ZnCrP2O7 (space group P-1) was studied in r2SCAN+U, where its energy above hull equals 40 meV/atom and its density equals 3.77 g/cm³.
The S 2p core level of monoclinic Ga2S3 (space group Cc) (reference: 2H-TaS2, in space group 194) was studied in r2SCAN, where its binding energy from the valence band top equals 161.34 eV, its binding energy shift equals 0.53 eV, its initial state part of the shift equals -0.21 eV and its screening part of the shift equals 0.75 eV.
the ZrSiS(001)/CoAl₂O₄(100) interface was studied in r2SCAN+rVV10 (remark: this method failed a lab check: work of separation), where its work of separation equals 1.37 J/m².
Within r2SCAN, Ca₂Pt₄ZnAl₃ (space group P4̄m2, #115) is found to have a resistivity times mean free path along worst axis of 24.2 ×10⁻¹⁶ Ω m².
Within r2SCAN, Pd₉Pt₂Bi (space group P4/mmm, #123) is found to have a field gradient Vzz (Bi) of -3.89 ×10²¹ V/m², a field gradient's asymmetry (Bi) of 0.00, a quadrupole coupling size (Bi) of 39.7 MHz and a highest NQR line (Bi) of 6.62 MHz.
Within r2SCAN+rVV10, Cu₂CdI₂Br₂ (space group P2, #3) is found to have a distance to the next valence band of 0.01 eV.
Na2InVF8 (space group Cmmm) was studied in r2SCAN+U shifted to the HSE06 gap, where its onset of direct absorption at 1 per μm equals 5.91 eV, its calculated onset above band gap equals 2.25 eV, its onset of direct absorption at 10 per μm equals 7.25 eV, its direct absorption at 589 nm equals 0.00 per μm and its efficiency of an ideal solar cell 0.5 μm thick by direct absorption equals 0.0 %.
Ce4Fe3B6 (space group R-3m) was studied in r2SCAN, where its density equals 7.34 g/cm³.
PrPdAl (space group P-62m) was studied in r2SCAN, where its resistivity times mean free path along worst axis equals 29.2 ×10⁻¹⁶ Ω m².
Ti₂CrFeIr₂Al₂ (space group P4̄m2, #115) was studied in r2SCAN, where its shear modulus equals 107 GPa, its Young's modulus equals 269 GPa, its Poisson ratio equals 0.26, its density equals 9.60 g/cm³, its hydrostatic bulk modulus equals 185 GPa and its universal anisotropy index equals 0.48.
HfW2O8 (space group P213) was studied in r2SCAN, where its field gradient Vzz (Hf) equals 6.57 ×10²¹ V/m², its field gradient's asymmetry (Hf) equals 0.00, its quadrupole coupling size (Hf) equals 536 MHz and its highest NQR line (Hf) equals 115 MHz.
Within HSE06 with spin–orbit coupling, holes in SrBe₃O₄ (space group P6̄2c, #190) is found to have a highest power factor over relaxation time (300 K) of 16 ×10¹⁰ W/(m K² s) and a highest power factor over relaxation time (600 K) of 34 ×10¹⁰ W/(m K² s).
C₁₄H₁₂CoN₄O₂ (space group C2/c, #15) was studied in r2SCAN+rVV10, where its electron mass (along b) equals 4.4 m_e.
CaZrGe₂O₇ (space group C2, #5) was studied in r2SCAN, where its volume equals 13 Å³ per atom.
BaPu(AsO4)2 (space group C2/m) was studied in r2SCAN, where its formation energy equals -2.3 eV per atom.
Nb₃Mo₂Pd (space group P4/mmm, #123) was studied in r2SCAN, where its shear modulus equals 59.4 GPa, its Young's modulus equals 163 GPa, its Poisson ratio equals 0.37, its density equals 9.55 g/cm³, its hydrostatic bulk modulus equals 209 GPa and its universal anisotropy index equals 0.86.